{"compound": "Fe3C-type Pd3Si", "method": "r2SCAN, from the Fermi surface", "mean plasma frequency [eV]": 2.71}
{"compound": "L12 SnPd3", "space_group": "Pm-3m, no. 221", "method": "r2SCAN, from the Fermi surface", "mean plasma frequency [eV]": 2.21}
{"compound": "GaIn2C", "space_group": "P2_1/c, no. 14", "method": "r2SCAN, from the Fermi surface", "mean plasma frequency [eV]": 5.28}
{"compound": "Sc3Se", "space_group": "Cmcm, no. 63", "method": "r2SCAN, from the Fermi surface", "mean plasma frequency [eV]": 1.98}